When cubic Lu2O3 (110) covered by tetragonal TaP (103) is calculated with r2SCAN+rVV10 (remark: this method failed a lab check: work of separation), the work of separation is 1.42 J/m².
We ran r2SCAN+rVV10 on cubic Ca (100) covered by cubic TiN (100) and found that its work of separation is 0.901 J/m², its shortest distance across is 2.51 Å and its contact potential is -0.0454 eV.
We ran r2SCAN+rVV10 on Pnma Ni2Si(001) on Cmc21 K2S3(010), fit 3 (remark: this method failed a lab check: work of separation) and found that its work of separation is 1.73 J/m².
When cubic CdF2 (110) covered by orthorhombic HfGe2 (010) is calculated with r2SCAN+rVV10 (remark: this method failed a lab check: work of separation), the work of separation is 1.91 J/m².
We ran r2SCAN+rVV10 on orthorhombic AlInN2 (010) [wurtzite (10-10)] covered by monoclinic TaAs2 (100) (remark: this method failed a lab check: work of separation) and found that its work of separation is 2.06 J/m².
We ran r2SCAN+rVV10 on cubic CdSe (110) covered by cubic BaZrO3 (110) and found that its work of separation is 1.05 J/m², its shortest distance across is 2.32 Å and its interface dipole is -1.02 eV.
When the Ti (0001)/OsO2 (101) interface is calculated with r2SCAN+rVV10 (remark: this method failed its lab check), the work of separation is 6.12 J/m², the work of adhesion (at most twice the metal's surface energy) is 4.81 J/m² and the contact angle is 0 degrees.
When hexagonal Mg (0001) covered by cubic TbTe (100) is calculated with r2SCAN+rVV10, the work of separation is 0.586 J/m², the shortest distance across is 2.99 Å and the contact potential is -0.460 eV.
We ran r2SCAN+rVV10 on 4H SiC (10-10) covered by rhombohedral Ba3Nb2O8 (0001), fit 3 and found that its work of separation is 1.17 J/m², its shortest distance across is 1.74 Å and its interface dipole is -3.94 eV.
When tetragonal AgGaTe2 (101) covered by cubic RuSi (100) is calculated with r2SCAN+rVV10, the work of separation is 1.24 J/m², the shortest distance across is 2.41 Å and the interface dipole is 0.107 eV.
We ran r2SCAN+rVV10 on Pna21 MgSiN2(010) on P-4m2 Si3Ge(112) [diamond structure (110)] and found that its work of separation is 2.14 J/m², its shortest distance across is 1.77 Å and its interface dipole is -1.21 eV.
When Fm-3m SrF2(111) on Fmmm Cs2P3(111) is calculated with r2SCAN+rVV10, the work of separation is 0.25 J/m², the shortest distance across is 3.00 Å and the interface dipole is 0.39 eV.
When rhombohedral YOF (0001) covered by hexagonal GaN (0001)A is calculated with r2SCAN+rVV10, the work of separation is 1.46 J/m², the shortest distance across is 1.85 Å and the interface dipole is 0.27 eV.
When orthorhombic Ba2ZnSb2 (010) covered by monoclinic BiVO4 (010) is calculated with r2SCAN+rVV10, the work of separation is 1.01 J/m², the shortest distance across is 2.65 Å and the interface dipole is 2.15 eV.
We ran r2SCAN+rVV10 on cubic Ge (111) covered by trigonal CaMg2N2 (0001), fit 2 and found that its work of separation is 1.13 J/m², its shortest distance across is 1.88 Å and its interface dipole is -1.96 eV.
We ran r2SCAN+rVV10 on cubic Ca2Ta2O7 (110) covered by cubic TiNiSn (110) and found that its work of separation is 1.06 J/m², its shortest distance across is 1.88 Å and its interface dipole is 0.98 eV.
When cubic RbI (100) covered by cubic ScPt3 (100) is calculated with r2SCAN+rVV10 (remark: this method failed a lab check: work of separation), the work of separation is 0.690 J/m².
When trigonal Si3N4 (10-10) covered by cubic ZrW2 (110) is calculated with r2SCAN+rVV10 (remark: this method failed a lab check: work of separation), the work of separation is 4.18 J/m².
When orthorhombic MgSiN2 (010) covered by cubic Au (111) is calculated with r2SCAN+rVV10 (remark: this method failed a lab check: work of separation), the work of separation is 1.28 J/m².
We ran r2SCAN+rVV10 on tetragonal BAsO4 (100) covered by cubic TaC (100) (remark: this method failed a lab check: work of separation) and found that its work of separation is 1.76 J/m².
When P21/c Ba3As14(010) on Cmc21 ZrGeTe4(010) is calculated with r2SCAN+rVV10, the work of separation is 0.220 J/m², the shortest distance across is 2.92 Å and the interface dipole is -0.174 eV.
When P63mc BeO(10-10) on P-4m2 Si3Ge(210) [diamond structure (310)] is calculated with r2SCAN+rVV10, the work of separation is 0.836 J/m², the shortest distance across is 1.81 Å and the interface dipole is -0.531 eV.
When P-4m2 AlGaAs2(001) [zincblende (100)] on Pnma YCuS2(100) is calculated with r2SCAN+rVV10, the work of separation is 0.626 J/m², the shortest distance across is 2.48 Å and the interface dipole is 0.171 eV.
When hexagonal Ti2AlC (0001) covered by rhombohedral PdCoO2 (01-15) is calculated with r2SCAN+rVV10, the work of separation is 5.14 J/m², the shortest distance across is 1.91 Å and the contact potential is 0.87 eV.